{"formula": "Ti₃Zn₂O₈", "sg": "P4₃32", "case": "F_O defect, Wyckoff position 24e at (0.11, 0.14, 0.39)", "xc": "r2SCAN with HSE06 band edges", "remark": "further charges may be stable", "zero phonon line (hole capture at charge 0) [eV]": 3.87, "relaxation energy (hole capture at charge 0) [eV]": 0.80, "mean phonon energy (hole capture at charge 0) [meV]": 74, "lower bound on the Huang Rhys factor (hole capture at charge 0)": 10.8, "classical barrier to nonradiative capture (hole capture at charge 0) [eV]": 2.93, "emission peak if radiative (hole capture at charge 0) [eV]": 3.06}
{"formula": "Ga₃ScN₄", "sg": "Cm", "case": "Ho_Sc defect", "xc": "r2SCAN with HSE06 band edges", "zero phonon line (electron capture at charge +1) [eV]": 3.12, "relaxation energy (electron capture at charge +1) [eV]": 0.50, "mean phonon energy (electron capture at charge +1) [meV]": 54, "lower bound on the Huang Rhys factor (electron capture at charge +1)": 9.3, "classical barrier to nonradiative capture (electron capture at charge +1) [eV]": 3.42, "emission peak if radiative (electron capture at charge +1) [eV]": 2.62}
{"formula": "monoclinic WCaSr₂O₆", "case": "V_O defect, Wyckoff position 4e at (0.27, 0.73, 0.45)", "xc": "r2SCAN with HSE06 band edges", "remark": "further charges may be stable", "zero phonon line (hole capture at charge +1) [eV]": 3.57, "mean phonon energy (hole capture at charge +1) [meV]": 52}
{"formula": "Al₇BN₈", "sg": "Cm", "case": "Asᵢ defect", "xc": "HSE06", "zero phonon line (hole capture at charge 0) [eV]": 2.77, "mean phonon energy (hole capture at charge 0) [meV]": 63, "emission peak if radiative (hole capture at charge 0) [eV]": 1.57}
{"formula": "V₃Sr₅O₁₂F", "sg": "P6₃/m", "case": "La_Sr defect, Wyckoff position 4f (1/3, 2/3, 0.0)", "xc": "r2SCAN with HSE06 band edges", "remark": "further charges may be stable", "zero phonon line (hole capture at charge 0) [eV]": 4.68, "relaxation energy (hole capture at charge 0) [eV]": 0.45, "mean phonon energy (hole capture at charge 0) [meV]": 83, "lower bound on the Huang Rhys factor (hole capture at charge 0)": 5.5, "classical barrier to nonradiative capture (hole capture at charge 0) [eV]": 9.88, "emission peak if radiative (hole capture at charge 0) [eV]": 4.23}
{"formula": "Mo2O4(P2O7)", "sg": "Pnma", "case": "N on O's site, site 4c at 0.41 0.25 0.86", "xc": "r2SCAN with HSE06 band edges", "zero phonon line (hole capture at charge -1) [eV]": 2.21}
{"formula": "Sc₂KF₇", "sg": "Cmmm", "case": "Kᵢ defect", "xc": "r2SCAN with HSE06 band edges", "remark": "further charges may be stable", "zero phonon line (hole capture at charge 0) [eV]": 6.82, "relaxation energy (hole capture at charge 0) [eV]": 1.49, "mean phonon energy (hole capture at charge 0) [meV]": 64, "lower bound on the Huang Rhys factor (hole capture at charge 0)": 23.3, "classical barrier to nonradiative capture (hole capture at charge 0) [eV]": 4.78, "emission peak if radiative (hole capture at charge 0) [eV]": 5.33}
{"formula": "Sr₄As₂O", "sg": "I4/mmm", "case": "O_As defect", "xc": "r2SCAN+rVV10 with HSE06 band edges", "zero phonon line (hole capture at charge 0) [eV]": 1.34, "relaxation energy (hole capture at charge 0) [eV]": 0.64, "emission peak if radiative (hole capture at charge 0) [eV]": 0.70, "emission width at 300 K (hole capture at charge 0) [eV]": 0.44}
{"formula": "ScSbSe₃", "sg": "P2₁/m", "case": "Se_Sb defect", "xc": "r2SCAN+rVV10 with HSE06 band edges", "zero phonon line (electron capture at charge -1) [eV]": 0.75}
{"formula": "beta-Mo₂HfO₈", "case": "Cl_O defect, Wyckoff position 8f (0.13, 0.46, 0.66)", "xc": "r2SCAN with HSE06 band edges", "remark": "further charges may be stable", "zero phonon line (hole capture at charge 0) [eV]": 2.87, "relaxation energy (hole capture at charge 0) [eV]": 0.72, "mean phonon energy (hole capture at charge 0) [meV]": 68, "classical barrier to nonradiative capture (hole capture at charge 0) [eV]": 1.61, "emission peak if radiative (hole capture at charge 0) [eV]": 2.15, "emission width at 300 K (hole capture at charge 0) [eV]": 0.56}
{"formula": "HfSrSi₃O₉", "sg": "P-6c2", "case": "Al_Si defect", "xc": "r2SCAN with HSE06 band edges", "remark": "further charges may be stable", "zero phonon line (electron capture at charge 0) [eV]": 4.77, "relaxation energy (electron capture at charge 0) [eV]": 1.58, "mean phonon energy (electron capture at charge 0) [meV]": 59, "lower bound on the Huang Rhys factor (electron capture at charge 0)": 26.6, "classical barrier to nonradiative capture (electron capture at charge 0) [eV]": 1.61, "emission peak if radiative (electron capture at charge 0) [eV]": 3.19}
{"formula": "AgAlO2", "sg": "P63/mmc", "case": "Ti on Al's site", "xc": "r2SCAN with HSE06 band edges", "remark": "further charges may be stable", "zero phonon line (hole capture at charge 0) [eV]": 2.23, "relaxation energy (hole capture at charge 0) [eV]": 0.37, "mean phonon energy (hole capture at charge 0) [meV]": 77, "lower bound on the Huang Rhys factor (hole capture at charge 0)": 4.8, "classical barrier to nonradiative capture (hole capture at charge 0) [eV]": 2.36, "emission peak if radiative (hole capture at charge 0) [eV]": 1.87}
{"formula": "Ti₂Sr₅N₆", "sg": "C2/c", "case": "S_N defect, Wyckoff position 8f (0.21, 0.1, 0.43)", "xc": "r2SCAN with HSE06 band edges", "remark": "further charges may be stable", "zero phonon line (hole capture at charge 0) [eV]": 1.68, "relaxation energy (hole capture at charge 0) [eV]": 0.49, "mean phonon energy (hole capture at charge 0) [meV]": 65, "lower bound on the Huang Rhys factor (hole capture at charge 0)": 7.4, "classical barrier to nonradiative capture (hole capture at charge 0) [eV]": 0.74, "emission peak if radiative (hole capture at charge 0) [eV]": 1.20}
{"formula": "yavapaiite-type BaGe(PO4)2", "sg": "C2/m", "case": "C on O's site, site 8j at 0.02 0.25 0.32", "xc": "r2SCAN with HSE06 band edges", "remark": "further charges may be stable", "zero phonon line (hole capture at charge -1) [eV]": 3.59, "relaxation energy (hole capture at charge -1) [eV]": 1.30, "mean phonon energy (hole capture at charge -1) [meV]": 74, "lower bound on the Huang Rhys factor (hole capture at charge -1)": 17.6, "emission peak if radiative (hole capture at charge -1) [eV]": 2.29}
{"formula": "ZnMg₃O₄", "sg": "Cmmm", "case": "V_Mg defect, at (0, 0, 0), Wyckoff 2a", "xc": "r2SCAN with HSE06 band edges", "zero phonon line (electron capture at charge -1) [eV]": 3.60, "relaxation energy (electron capture at charge -1) [eV]": 0.88, "mean phonon energy (electron capture at charge -1) [meV]": 72, "lower bound on the Huang Rhys factor (electron capture at charge -1)": 12.2, "classical barrier to nonradiative capture (electron capture at charge -1) [eV]": 2.10, "emission peak if radiative (electron capture at charge -1) [eV]": 2.72}
{"formula": "Tl₃SbS₃", "sg": "R3m", "case": "Cl_S defect", "xc": "r2SCAN+rVV10 with HSE06 band edges", "zero phonon line (hole capture at charge 0) [eV]": 1.55, "relaxation energy (hole capture at charge 0) [eV]": 0.45, "mean phonon energy (hole capture at charge 0) [meV]": 19, "lower bound on the Huang Rhys factor (hole capture at charge 0)": 23.5, "classical barrier to nonradiative capture (hole capture at charge 0) [eV]": 0.66, "emission peak if radiative (hole capture at charge 0) [eV]": 1.10}
{"formula": "SnHfO₄", "sg": "Cmmm", "case": "Snᵢ defect", "xc": "r2SCAN with HSE06 band edges", "remark": "further charges may be stable", "zero phonon line (hole capture at charge +2) [eV]": 2.48, "relaxation energy (hole capture at charge +2) [eV]": 0.96, "mean phonon energy (hole capture at charge +2) [meV]": 62, "lower bound on the Huang Rhys factor (hole capture at charge +2)": 15.3, "classical barrier to nonradiative capture (hole capture at charge +2) [eV]": 0.60, "emission peak if radiative (hole capture at charge +2) [eV]": 1.52}
{"formula": "α-Li₃BO₃", "case": "V_O defect, Wyckoff position 4e at (0.47, 0.14, 0.4)", "xc": "r2SCAN with HSE06 band edges", "zero phonon line (electron capture at charge +1) [eV]": 3.85, "relaxation energy (electron capture at charge +1) [eV]": 1.56, "mean phonon energy (electron capture at charge +1) [meV]": 92, "lower bound on the Huang Rhys factor (electron capture at charge +1)": 17.0, "classical barrier to nonradiative capture (electron capture at charge +1) [eV]": 0.84, "emission peak if radiative (electron capture at charge +1) [eV]": 2.29}
{"formula": "Mg4ZnO5", "sg": "C2/m", "case": "Zn vacancy", "xc": "r2SCAN with HSE06 band edges", "remark": "further charges may be stable", "zero phonon line (electron capture at charge -1) [eV]": 3.90, "relaxation energy (electron capture at charge -1) [eV]": 1.26, "mean phonon energy (electron capture at charge -1) [meV]": 65, "lower bound on the Huang Rhys factor (electron capture at charge -1)": 19.3, "classical barrier to nonradiative capture (electron capture at charge -1) [eV]": 1.37, "emission peak if radiative (electron capture at charge -1) [eV]": 2.63}
{"formula": "MgNb2O6", "sg": "Pbcn", "case": "interstitial O", "xc": "HSE06", "zero phonon line (electron capture at charge +1) [eV]": 3.80, "relaxation energy (electron capture at charge +1) [eV]": 1.40, "mean phonon energy (electron capture at charge +1) [meV]": 81, "lower bound on the Huang Rhys factor (electron capture at charge +1)": 17.4, "classical barrier to nonradiative capture (electron capture at charge +1) [eV]": 1.02, "emission peak if radiative (electron capture at charge +1) [eV]": 2.39}
{"formula": "Mg₂OSe", "sg": "Pmmn", "case": "Hᵢ defect", "xc": "r2SCAN with HSE06 band edges", "zero phonon line (electron capture at charge 0) [eV]": 1.84, "relaxation energy (electron capture at charge 0) [eV]": 1.26, "mean phonon energy (electron capture at charge 0) [meV]": 34, "lower bound on the Huang Rhys factor (electron capture at charge 0)": 36.5, "classical barrier to nonradiative capture (electron capture at charge 0) [eV]": 0.07}
{"formula": "Ca₆K₂Si₄O₁₅", "sg": "P2/c", "case": "N_O defect, Wyckoff position 2e at (0, 0.26, 0.25)", "xc": "r2SCAN with HSE06 band edges", "zero phonon line (electron capture at charge 0) [eV]": 4.42, "relaxation energy (electron capture at charge 0) [eV]": 1.27, "mean phonon energy (electron capture at charge 0) [meV]": 77, "lower bound on the Huang Rhys factor (electron capture at charge 0)": 16.4, "emission peak if radiative (electron capture at charge 0) [eV]": 3.15}
{"formula": "wurtzite BeO", "case": "N_O defect", "xc": "HSE06", "zero phonon line (electron capture at charge 0) [eV]": 6.87, "relaxation energy (electron capture at charge 0) [eV]": 1.71, "mean phonon energy (electron capture at charge 0) [meV]": 107, "lower bound on the Huang Rhys factor (electron capture at charge 0)": 15.9, "classical barrier to nonradiative capture (electron capture at charge 0) [eV]": 3.90, "emission peak if radiative (electron capture at charge 0) [eV]": 5.16}
{"formula": "Al₂TeSe₂", "sg": "I4₁md", "case": "V_Te defect", "xc": "r2SCAN+rVV10 with HSE06 band edges", "remark": "further charges may be stable", "zero phonon line (hole capture at charge -1) [eV]": 2.41, "relaxation energy (hole capture at charge -1) [eV]": 0.53, "mean phonon energy (hole capture at charge -1) [meV]": 24, "lower bound on the Huang Rhys factor (hole capture at charge -1)": 21.7, "classical barrier to nonradiative capture (hole capture at charge -1) [eV]": 1.68, "emission peak if radiative (hole capture at charge -1) [eV]": 1.89}